Calculated properties

* Ag5Au5Ga2 in C2/m: r²SCAN density of states at the Fermi level 0.27 per eV per atom
* SrMgSi₂P₄ in I4̄: r²SCAN strongest infrared line wavenumber 449 1/cm, intensity of the strongest IR band 1420 km/mol, infrared intensity sum 4681 km/mol, max. polar LO freq. 534 1/cm